Q: What does r2SCAN give for SrTa2O6 [R32]?
A: The enthalpy of formation is -3.24 eV atom⁻¹.

Q: What does r2SCAN give for CaSc3NiSi5 [Pmmn]?
A: The enthalpy of formation is -0.76 eV atom⁻¹.

Task: estimate the MACE-MPA-0 (machine-learned potential) result for Ruddlesden-Popper Ba2SnO4 [#139].
Answer: enthalpy of formation -2.47 eV atom⁻¹

Task: estimate the r2SCAN result for Na2SrCdAs2 [#26].
Answer: enthalpy of formation -0.83 eV atom⁻¹

Q: What does r2SCAN give for CaZnGa [#187]?
A: The enthalpy of formation is -0.47 eV atom⁻¹.

Experiment gives CaTl (Pm-3m) a formation enthalpy of -163.2 kJ/mol.
Q: What does r2SCAN give for CsCl-type CaTl [#221]?
A: The enthalpy of formation is -0.53 eV atom⁻¹.

Task: estimate the r2SCAN result for Ti2Ag2Al [I4/mmm].
Answer: enthalpy of formation -0.17 eV atom⁻¹

Task: estimate the r²SCAN+D4 result for Rh2HfS6 [#162].
Answer: enthalpy of formation -0.82 eV atom⁻¹

Q: What does r²SCAN+rVV10 give for Li2Y4NiO8 [#12]?
A: The enthalpy of formation is -3.03 eV atom⁻¹.

Q: What does r²SCAN+rVV10 give for HgMo3Se6 [#187]?
A: The enthalpy of formation is -0.67 eV atom⁻¹.

Q: What does PBEsol give for ZrTiN2 [#166]?
A: The enthalpy of formation is -1.91 eV atom⁻¹.

Q: What does r2SCAN give for NdMnReO6 [#4]?
A: The enthalpy of formation is -2.42 eV atom⁻¹.

Q: What does r2SCAN give for Pb6Sn3S10 [#119]?
A: The enthalpy of formation is -0.54 eV atom⁻¹.

Task: estimate the r²SCAN+D4 result for (SBr3)(SO3Cl) [P-1].
Answer: enthalpy of formation -0.57 eV atom⁻¹

Q: What does revPBE+D3(BJ) give for Al4SbAs3 [#215] (remark: doubtful: it includes the strain energy of another functional's geometry)?
A: The enthalpy of formation is -0.26 eV atom⁻¹.

Task: estimate the r²SCAN+rVV10 result for Ni2Ta5Se12 [#12].
Answer: enthalpy of formation -0.83 eV atom⁻¹

Task: estimate the r2SCAN result for defect chalcopyrite HgIn2Te4 [I-4].
Answer: enthalpy of formation -0.41 eV atom⁻¹

Task: estimate the r²SCAN+rVV10 result for KCuHg(CN)3 [#166].
Answer: enthalpy of formation 0.12 eV atom⁻¹

Q: What does r2SCAN give for LaAgZn3 [Cmcm]?
A: The enthalpy of formation is -0.32 eV atom⁻¹.

Q: What does r2SCAN give for Ba2AlSi3 [#191]?
A: The enthalpy of formation is -0.45 eV atom⁻¹.

Task: estimate the r²SCAN+rVV10 result for ThCoBi [F-43m].
Answer: enthalpy of formation -0.45 eV atom⁻¹

Task: estimate the r²SCAN+rVV10 result for K2TlAsS3 [#8].
Answer: enthalpy of formation -0.86 eV atom⁻¹

Task: estimate the r2SCAN result for MgZr2Hg3 [#123].
Answer: enthalpy of formation -0.24 eV atom⁻¹

Task: estimate the r²SCAN+rVV10 result for ZnMnPN3 [#4].
Answer: enthalpy of formation -0.64 eV atom⁻¹